Computed values

SbI3Cl6 (space group C2/m) | HSEsol | unit-cell volume: 1647 Å³ | number of formula units Z: 4 | volume per atom: 41.17 Å³
macedonite (PbTiO₃) | SCAN+rVV10 | unit cell volume: 63.14 Å³ | number of formula units Z: 1
GeSbSe (space group Pnna) | r2SCAN+rVV10 | volume of the unit cell (24 atoms): 712.1 Å³
GaAlAsSb (space group P3m1) | DFT-LDA | volume of the conventional unit cell: 100.5 Å³ | number of atoms in the cell: 4
Fe₃Rh₂Al (space group P4/mmm) | r²SCAN | unit cell volume: 76.56 Å³ | number of formula units Z: 1 | volume per atom: 12.76 Å³
Ca₃MoO₅ (space group P1) | r²SCAN | volume of the conventional unit cell: 820.3 Å³ | number of formula units Z: 7
Cs₂ThU₃O₁₂ (space group R-3m) | r²SCAN | conventional cell volume (hexagonal axes, Z = 3): 1086 Å³
NaBiS₂ (space group Pm) | GGA-PBEsol | conventional cell volume: 93.38 Å³ | number of atoms in the cell: 4
Cs₂CdGe₃S₈ (space group P2₁2₁2₁) | vdW-DF3-opt2 | unit cell volume: 1544 Å³ | number of formula units Z: 4
SnSi₃CGe₃ (space group Pmm2) | GFN1-xTB (tight binding) | unit-cell volume: 160.5 Å³ | number of atoms in the cell: 8
RuRh₂Al₃ (space group P-3m1) | GGA-PBEsol | conventional cell volume (Z = 1): 78.52 Å³
In₄As₃P (space group Cm) | GFN1-xTB (tight binding) | cell volume: 442.2 Å³ | number of atoms in the cell: 16